1. AgBaScTe3 (space group P2_1/m, no. 11): r²SCAN+rVV10 vibrational entropy (50 K) 48.6 J/(mol K), vibrational entropy (100 K) 119.4 J/(mol K), vibrational entropy (200 K) 211.8 J/(mol K), vibrational entropy (298 K) 268.8 J/(mol K), vibrational entropy (600 K) 372.0 J/(mol K), vibrational entropy (1000 K) 448.2 J/(mol K)
2. Au2BaSSe3Sn (space group P1, no. 1): r²SCAN+rVV10 vibrational entropy (50 K) 79.2 J/(mol K), vibrational entropy (100 K) 164.8 J/(mol K), vibrational entropy (200 K) 280.0 J/(mol K), vibrational entropy (298 K) 354.4 J/(mol K), vibrational entropy (600 K) 491.2 J/(mol K), vibrational entropy (1000 K) 592.0 J/(mol K)
3. CCl2N2Sr2 (space group C2/m, no. 12): r²SCAN vibrational entropy (50 K) 18.9 J/(mol K), vibrational entropy (100 K) 64.4 J/(mol K), vibrational entropy (200 K) 140.0 J/(mol K), vibrational entropy (298 K) 193.9 J/(mol K), vibrational entropy (600 K) 298.9 J/(mol K), vibrational entropy (1000 K) 381.5 J/(mol K)
4. orthorhombic Ge5Y3: r²SCAN vibrational entropy (50 K) 32.8 J/(mol K), vibrational entropy (100 K) 105.6 J/(mol K), vibrational entropy (200 K) 220.0 J/(mol K), vibrational entropy (298 K) 294.4 J/(mol K), vibrational entropy (600 K) 430.4 J/(mol K), vibrational entropy (1000 K) 532.0 J/(mol K)
5. H7Na3Os (space group P4_2/mnm, no. 136): r²SCAN vibrational entropy (50 K) 21 J/(mol K), vibrational entropy (100 K) 62 J/(mol K), vibrational entropy (200 K) 128 J/(mol K), vibrational entropy (298 K) 179 J/(mol K), vibrational entropy (600 K) 300 J/(mol K), vibrational entropy (1000 K) 414 J/(mol K)
6. Bi2CaSe4 (space group R-3m, no. 166): r²SCAN+rVV10 vibrational entropy (50 K) 49.0 J/(mol K), vibrational entropy (100 K) 125.3 J/(mol K), vibrational entropy (200 K) 231.0 J/(mol K), vibrational entropy (298 K) 297.5 J/(mol K), vibrational entropy (600 K) 417.2 J/(mol K), vibrational entropy (1000 K) 506.1 J/(mol K)
7. Cl3NbO (space group P-42_1m, no. 113): r²SCAN+rVV10 vibrational entropy (50 K) 20.5 J/(mol K), vibrational entropy (100 K) 55.0 J/(mol K), vibrational entropy (200 K) 111.5 J/(mol K), vibrational entropy (298 K) 152.5 J/(mol K), vibrational entropy (600 K) 233.0 J/(mol K), vibrational entropy (1000 K) 295.0 J/(mol K); vs experiment: Cl3NbO (P42/mnm): standard entropy 34 cal/(mol K) (298 K)
8. YCuSi (space group P63/mmc): r²SCAN vibrational entropy (50 K) 7.2 J/(mol K), vibrational entropy (100 K) 28.8 J/(mol K), vibrational entropy (200 K) 66.9 J/(mol K), vibrational entropy (298 K) 93.3 J/(mol K), vibrational entropy (600 K) 143.4 J/(mol K), vibrational entropy (1000 K) 181.2 J/(mol K)
9. chalcopyrite N2SnZn (space group I-42d, no. 122): r²SCAN vibrational entropy (50 K) 5.6 J/(mol K), vibrational entropy (100 K) 22.4 J/(mol K), vibrational entropy (200 K) 54.4 J/(mol K), vibrational entropy (298 K) 81.6 J/(mol K), vibrational entropy (600 K) 141.2 J/(mol K), vibrational entropy (1000 K) 189.6 J/(mol K)
10. FeMnNiS3 (space group P2_1/m, no. 11): r²SCAN+rVV10 vibrational entropy (50 K) 16.2 J/(mol K), vibrational entropy (100 K) 52.2 J/(mol K), vibrational entropy (200 K) 122.4 J/(mol K), vibrational entropy (298 K) 174.0 J/(mol K), vibrational entropy (600 K) 273.0 J/(mol K), vibrational entropy (1000 K) 348.6 J/(mol K)
11. CmHCl2 (space group R3m, no. 160): r²SCAN+rVV10 vibrational entropy (50 K) 0.41 k_B per atom, vibrational entropy (100 K) 1.18 k_B per atom, vibrational entropy (200 K) 2.43 k_B per atom, vibrational entropy (298 K) 3.30 k_B per atom, vibrational entropy (600 K) 5.02 k_B per atom, vibrational entropy (1000 K) 6.42 k_B per atom
12. ClO4Rb (space group Pnma, no. 62): r²SCAN vibrational entropy (50 K) 32.4 J/(mol K), vibrational entropy (100 K) 72.6 J/(mol K), vibrational entropy (200 K) 125.4 J/(mol K), vibrational entropy (298 K) 162.6 J/(mol K), vibrational entropy (600 K) 244.8 J/(mol K), vibrational entropy (1000 K) 314.4 J/(mol K); vs experiment: standard entropy 161.1 J/(mol K) (298 K)
13. Fe2La3O10 (space group C2/m, no. 12): r²SCAN+U vibrational entropy (50 K) 30 J/(mol K), vibrational entropy (100 K) 92 J/(mol K), vibrational entropy (200 K) 220 J/(mol K), vibrational entropy (298 K) 330 J/(mol K), vibrational entropy (600 K) 561 J/(mol K), vibrational entropy (1000 K) 746 J/(mol K)
14. Gd3O12Sb5 (space group I-43m, no. 217): r²SCAN vibrational entropy (50 K) 48 J/(mol K), vibrational entropy (100 K) 148 J/(mol K), vibrational entropy (200 K) 336 J/(mol K), vibrational entropy (298 K) 486 J/(mol K), vibrational entropy (600 K) 796 J/(mol K), vibrational entropy (1000 K) 1042 J/(mol K)
15. FH3KO3P (space group P2_1/c, no. 14): r²SCAN vibrational entropy (50 K) 23.4 J/(mol K), vibrational entropy (100 K) 62.1 J/(mol K), vibrational entropy (200 K) 122.4 J/(mol K), vibrational entropy (298 K) 167.4 J/(mol K), vibrational entropy (600 K) 269.1 J/(mol K), vibrational entropy (1000 K) 361.8 J/(mol K)
16. Ba2GeN2 (space group Cmce, no. 64): r²SCAN vibrational entropy (50 K) 25.5 J/(mol K), vibrational entropy (100 K) 66.5 J/(mol K), vibrational entropy (200 K) 127.5 J/(mol K), vibrational entropy (298 K) 169.5 J/(mol K), vibrational entropy (600 K) 251.0 J/(mol K), vibrational entropy (1000 K) 313.5 J/(mol K)
17. BaO5Ti2 (space group Pnma, no. 62): r²SCAN vibrational entropy (50 K) 12.0 J/(mol K), vibrational entropy (100 K) 41.6 J/(mol K), vibrational entropy (200 K) 106.4 J/(mol K), vibrational entropy (298 K) 160.8 J/(mol K), vibrational entropy (600 K) 280.8 J/(mol K), vibrational entropy (1000 K) 377.6 J/(mol K)
18. Sr3CaCu2O6 (space group Cm): r²SCAN vibrational entropy (50 K) 14 J/(mol K), vibrational entropy (100 K) 68 J/(mol K), vibrational entropy (200 K) 186 J/(mol K), vibrational entropy (298 K) 281 J/(mol K), vibrational entropy (600 K) 473 J/(mol K), vibrational entropy (1000 K) 622 J/(mol K)
19. CF2NaO3Y (space group Pnma, no. 62): r²SCAN vibrational entropy (50 K) 12.8 J/(mol K), vibrational entropy (100 K) 47.2 J/(mol K), vibrational entropy (200 K) 116.0 J/(mol K), vibrational entropy (298 K) 170.4 J/(mol K), vibrational entropy (600 K) 283.2 J/(mol K), vibrational entropy (1000 K) 376.8 J/(mol K)
20. Co3O8Te (space group P6_3mc, no. 186): r²SCAN+U vibrational entropy (50 K) 5 J/(mol K), vibrational entropy (100 K) 25 J/(mol K), vibrational entropy (200 K) 89 J/(mol K), vibrational entropy (298 K) 158 J/(mol K), vibrational entropy (600 K) 326 J/(mol K), vibrational entropy (1000 K) 469 J/(mol K)
21. CGeV2 (space group P6_3/mmc, no. 194): r²SCAN vibrational entropy (50 K) 3.2 J/(mol K), vibrational entropy (100 K) 17.2 J/(mol K), vibrational entropy (200 K) 52.0 J/(mol K), vibrational entropy (298 K) 80.8 J/(mol K), vibrational entropy (600 K) 142.0 J/(mol K), vibrational entropy (1000 K) 190.8 J/(mol K)
22. Cu6Se8SnW (space group F-43m, no. 216): r²SCAN vibrational entropy (50 K) 82 J/(mol K), vibrational entropy (100 K) 224 J/(mol K), vibrational entropy (200 K) 445 J/(mol K), vibrational entropy (298 K) 594 J/(mol K), vibrational entropy (600 K) 864 J/(mol K), vibrational entropy (1000 K) 1067 J/(mol K)
23. HgMgP4Si2 (space group I-4, no. 82): r²SCAN vibrational entropy (50 K) 24.8 J/(mol K), vibrational entropy (100 K) 64.0 J/(mol K), vibrational entropy (200 K) 140.8 J/(mol K), vibrational entropy (298 K) 202.4 J/(mol K), vibrational entropy (600 K) 329.6 J/(mol K), vibrational entropy (1000 K) 428.8 J/(mol K)
24. K2NiF4-type Ca2O4Si (space group I4/mmm, no. 139): r²SCAN vibrational entropy (50 K) 2.1 J/(mol K), vibrational entropy (100 K) 16.8 J/(mol K), vibrational entropy (200 K) 63.0 J/(mol K), vibrational entropy (298 K) 107.8 J/(mol K), vibrational entropy (600 K) 209.3 J/(mol K), vibrational entropy (1000 K) 294.0 J/(mol K); vs experiment: Ca2O4Si (larnite, P21/c): standard entropy 127.6 J/(mol K) (298 K)
25. InPO4 (space group Pnma): r²SCAN vibrational entropy (50 K) 7.2 J/(mol K), vibrational entropy (100 K) 27.0 J/(mol K), vibrational entropy (200 K) 67.8 J/(mol K), vibrational entropy (298 K) 103.2 J/(mol K), vibrational entropy (600 K) 184.2 J/(mol K), vibrational entropy (1000 K) 253.8 J/(mol K)
26. Ba2CuWO6 (space group I4/mmm): r²SCAN vibrational entropy (50 K) 21 J/(mol K), vibrational entropy (100 K) 72 J/(mol K), vibrational entropy (200 K) 167 J/(mol K), vibrational entropy (298 K) 242 J/(mol K), vibrational entropy (600 K) 397 J/(mol K), vibrational entropy (1000 K) 520 J/(mol K)
27. O7Sr2V2 (space group C2/m, no. 12): r²SCAN vibrational entropy (50 K) 26 J/(mol K), vibrational entropy (100 K) 80 J/(mol K), vibrational entropy (200 K) 177 J/(mol K), vibrational entropy (298 K) 254 J/(mol K), vibrational entropy (600 K) 416 J/(mol K), vibrational entropy (1000 K) 548 J/(mol K)
28. Cr3GaMg2S8 (space group R-3m, no. 166): r²SCAN vibrational entropy (50 K) 18 J/(mol K), vibrational entropy (100 K) 78 J/(mol K), vibrational entropy (200 K) 223 J/(mol K), vibrational entropy (298 K) 337 J/(mol K), vibrational entropy (600 K) 566 J/(mol K), vibrational entropy (1000 K) 741 J/(mol K)
29. LuMoO4 (space group C2/c): r²SCAN+U vibrational entropy (50 K) 7.2 J/(mol K), vibrational entropy (100 K) 28.8 J/(mol K), vibrational entropy (200 K) 76.8 J/(mol K), vibrational entropy (298 K) 117.6 J/(mol K), vibrational entropy (600 K) 207.0 J/(mol K), vibrational entropy (1000 K) 279.6 J/(mol K)
30. Ba2O4Ta (space group I4/mmm, no. 139): r²SCAN vibrational entropy (50 K) 17.5 J/(mol K), vibrational entropy (100 K) 58.1 J/(mol K), vibrational entropy (200 K) 130.2 J/(mol K), vibrational entropy (298 K) 186.2 J/(mol K), vibrational entropy (600 K) 297.5 J/(mol K), vibrational entropy (1000 K) 384.3 J/(mol K)
31. P4Th3 (space group I-43d, no. 220): r²SCAN vibrational entropy (50 K) 25.2 J/(mol K), vibrational entropy (100 K) 77.0 J/(mol K), vibrational entropy (200 K) 165.9 J/(mol K), vibrational entropy (298 K) 228.2 J/(mol K), vibrational entropy (600 K) 345.8 J/(mol K), vibrational entropy (1000 K) 433.3 J/(mol K); vs experiment: standard entropy 53 cal/(mol K) (single crystal, 298 K)
32. Ba2O6PtZr (space group Fm-3m, no. 225): r²SCAN vibrational entropy (50 K) 16 J/(mol K), vibrational entropy (100 K) 62 J/(mol K), vibrational entropy (200 K) 155 J/(mol K), vibrational entropy (298 K) 229 J/(mol K), vibrational entropy (600 K) 383 J/(mol K), vibrational entropy (1000 K) 506 J/(mol K)